DFT results

Calculations on Al2Au6Ag (space group No. 12) with r²SCAN yield a permittivity at 633 nm (ε1) of -22 and a permittivity at 633 nm (ε2) of 15.
Calculations on Ti7MnSr7BaO24 (space group No. 160) with r2SCAN+U shifted to the HSE06 gap yield a refractive index at long wavelengths of 2.24, an electronic permittivity of 5.01, a refractive index at 589 nm of 2.33, a birefringence at long wavelengths of 0.001, a birefringence at 589 nm of 0.001 and a Abbe number of 18.
Calculations on PuF4 (space group No. 69) with r2SCAN+rVV10 yield a volume of 12.5 Å³ per atom.
Calculations on Ni4NbP2 (space group No. 136) with GGA-PBEsol yield a bulk modulus of 238 GPa.